CoMnIO6 (P-31c, No. 163) by r2SCAN+U -> total magnetic moment per formula unit 0.00 μB
ZnAlAsSe (R3m) by r2SCAN+rVV10 -> total spin moment 0.00 μB per formula unit